Compound & Space group & System & Functional & Result \\
\hline
hexagonal diamond silicon & P6$_{3}$/mmc, No. 194 & +1.5% [11$\bar{2}$0] uniaxial strain, lateral dimensions fixed & DFT (r2SCAN) & mean distance to the nearest neighbour 2.357 Å; shortest distance from Si to its first shell of neighbours 2.357 Å; longest distance from Si to its first shell of neighbours 2.375 Å \\
B1 barium sulphide & - & +1.5% equibiaxial strain in (111), other strain components zero & DFT-PBEsol & mean distance to the nearest neighbour 3.202 Å; shortest distance from Ba to its first shell of neighbours 3.202 Å; longest distance from Ba to its first shell of neighbours 3.202 Å \\
Cd$_{5}$STe$_{4}$(11$\bar{2}$0) surface & R3m, No. 160 & slab thickness = 4.6 Å & DFT-PBE & mean distance to the nearest neighbour 2.696 Å; distance between the film's outermost nuclei 2.967 Å; shortest distance between two atoms 2.485 Å \\
merenskyite (palladium ditelluride) & - & +1.6% equibiaxial strain in (0001), other strain components zero & DFT-PBEsol & mean distance to the nearest neighbour 2.717 Å; shortest distance from Te to its first shell of neighbours 2.717 Å; longest distance from Te to its first shell of neighbours 2.717 Å \\
antifluorite lithia & - & -3% equibiaxial strain in (001), other strain components zero & DFT-PBEsol & mean distance to the nearest neighbour 1.942 Å; shortest distance from Li to its first shell of neighbours 1.942 Å; longest distance from Li to its first shell of neighbours 1.942 Å \\
ScCu$_{2}$In & Fm$\bar{3}$m, No. 225 & lattice fixed to that of TiCu$_{2}$In & DFT-PBEsol & mean distance to the nearest neighbour 2.664 Å; mean distance from the Sc site to its 8 nearest neighbours 2.664 Å \\
α-ThSi2-type lanthanum disilicide(1 0 0) surface & I4$_{1}$/amd, No. 141 & slab thickness = 10.7 Å & DFT-PBEsol & mean distance to the nearest neighbour 2.580 Å; distance between the film's outermost nuclei 8.527 Å; shortest distance between two atoms 2.324 Å \\
TaTiMo & P3m1 & on the lattice of TaWMo & DFT-PBEsol & mean distance to the nearest neighbour 2.719 Å; mean distance from the Ti site to its 8 nearest neighbours 2.772 Å \\
SnHgSe$_{2}$ & Cm, No. 8 & two-dimensional (2D) nanosheet, 4 monolayers & PBE+D3(BJ) & mean distance to the nearest neighbour 2.651 Å; height between the outermost atoms 16.98 Å; mean spacing of the layers 4.556 Å \\
dibarium nitride & R$\bar{3}$m, No. 166 & +4.5% [11$\bar{2}$0]/[0001] shear strain & DFT-PBEsol & mean distance to the nearest neighbour 2.703 Å; shortest distance from N to its first shell of neighbours 2.703 Å; longest distance from N to its first shell of neighbours 2.706 Å \\
Fe$_{2}$Co$_{2}$Ni & R3m, No. 160 & lattice fixed to that of Fe$_{2}$Co$_{2}$Pt & DFT (r2SCAN) & mean distance to the nearest neighbour 2.536 Å; mean distance from the Ni site to its 12 nearest neighbours 2.602 Å \\
AuAgMg$_{2}$ & Pmm2, No. 25 & lattice fixed to that of AuAgCd$_{2}$ & DFT-PBEsol & mean distance to the nearest neighbour 2.850 Å; mean distance from the Mg site to its 12 nearest neighbours 2.991 Å \\
SrZn$_{2}$Sb$_{2}$ & P$\bar{3}$m1, No. 164 & lattice fixed to that of CaZn$_{2}$Sb$_{2}$ & DFT (r2SCAN) & mean distance to the nearest neighbour 2.783 Å; mean distance from the Sr site to its 6 nearest neighbours 3.256 Å \\
CsCl-type ruthenium monosilicide & Pm$\bar{3}$m, No. 221 & +1.5% [110] uniaxial strain, lateral dimensions fixed & DFT-PBEsol & mean distance to the nearest neighbour 2.520 Å; shortest distance from Si to its first shell of neighbours 2.520 Å; longest distance from Si to its first shell of neighbours 2.545 Å \\
Ta$_{2}$HfC$_{3}$ & I4/mmm, No. 139 & lattice fixed to that of Ta$_{2}$NbC$_{3}$ & DFT-PBEsol & mean distance to the nearest neighbour 2.208 Å; mean distance from the Hf site to its 6 nearest neighbours 2.231 Å \\
SnSi$_{3}$ & P3m1, No. 156 & lattice fixed to that of GeSi$_{3}$ & DFT-PBEsol & mean distance to the nearest neighbour 2.325 Å; mean distance from the Sn site to its 4 nearest neighbours 2.452 Å \\
B1 potassium fluoride & - & +3% equibiaxial strain in (001), other strain components zero & DFT-PBEsol & mean distance to the nearest neighbour 2.655 Å; shortest distance from F to its first shell of neighbours 2.655 Å; longest distance from F to its first shell of neighbours 2.734 Å \\
CoNiB$_{2}$(0 1 0) surface & Amm2, No. 38 & slab thickness = 4.4 Å & DFT-PBE & mean distance to the nearest neighbour 1.929 Å; distance between the film's outermost nuclei 2.847 Å; shortest distance between two atoms 1.767 Å \\
Li & Fm-3m & +3.6% biaxial strain in the (110) plane, other dimensions held & DFT-PBEsol & mean distance to the nearest neighbour 3.059 Å; shortest distance from Li to its first shell of neighbours 3.059 Å; longest distance from Li to its first shell of neighbours 3.169 Å \\
TiVSiGe & Cmm2 & on the lattice of TiNbSiGe & DFT (r2SCAN) & mean distance to the nearest neighbour 2.558 Å; mean distance from the V site to its 12 nearest neighbours 2.816 Å \\
rocksalt titanium mononitride & - & -3.6% [110] uniaxial strain, lateral dimensions fixed & DFT-PBEsol & mean distance to the nearest neighbour 2.064 Å; shortest distance from Ti to its first shell of neighbours 2.064 Å; longest distance from Ti to its first shell of neighbours 2.102 Å \\
hcp Sc & P63/mmc & -4.5% uniaxial strain along [0001], other dimensions held & DFT-PBEsol & mean distance to the nearest neighbour 3.077 Å; shortest distance from Sc to its first shell of neighbours 3.077 Å; longest distance from Sc to its first shell of neighbours 3.277 Å \\
IrCuAl2 & P4/mmm & on the lattice of NiCuAl2 & DFT-PBEsol & mean distance to the nearest neighbour 2.503 Å; mean distance from the Ir site to its 8 nearest neighbours 2.541 Å \\
rocksalt calcium sulphide & - & +2.4% [001] uniaxial strain, lateral dimensions fixed & DFT-PBEsol & mean distance to the nearest neighbour 2.816 Å; shortest distance from Ca to its first shell of neighbours 2.816 Å; longest distance from Ca to its first shell of neighbours 2.883 Å \\